DFT results

Formula; Symmetry; Method; Result
Tl3UTe4; P2/c; r2SCAN+rVV10; "5s orbital population per Te atom (occupied states) 1.7; barycentre of the filled part of the Te 5s band referenced to the valence band edge Ev -10.51 eV; 5p orbital population per Te atom (occupied states) 4.2; barycentre of the filled part of the Te 5p band referenced to the valence band edge Ev -1.94 eV"
Ca5Ga2Sn; I4/mcm; DFT-r2SCAN; "4s orbital population per Ga atom (occupied states) 1.5; gallium 4s band centre (filled states only, Fermi level at zero) -5.90 eV; 4p orbital population per Ga atom (occupied states) 3.3; gallium 4p band centre (filled states only, Fermi level at zero) -1.30 eV; 5s orbital population per Sn atom (occupied states) 1.7; tin 5s band centre (filled states only, Fermi level at zero) -6.99 eV"
Tl2BaCeF8; Pmmm; DFT-r2SCAN; "6s orbital population per Tl atom (occupied states) 1.9; barycentre of the filled part of the Tl 6s band referenced to the valence band edge Ev -1.85 eV; 6p orbital population per Tl atom (occupied states) 0.4; barycentre of the filled part of the Tl 6p band referenced to the valence band edge Ev -3.05 eV; 5p orbital population per Ba atom (occupied states) 5.9; barycentre of the filled part of the Ba 5p band referenced to the valence band edge Ev -9.79 eV"
LaPt2Sb2; P21/m; DFT-r2SCAN; "5d orbital population per La atom (occupied states) 2.1; lanthanum 5d band centre (filled states only, Fermi level at zero) -2.74 eV; 4f orbital population per La atom (occupied states) 0.2; lanthanum 4f band centre (filled states only, Fermi level at zero) -1.81 eV; 5d orbital population per Pt atom (occupied states) 9.1; platinum 5d band centre (filled states only, Fermi level at zero) -3.75 eV"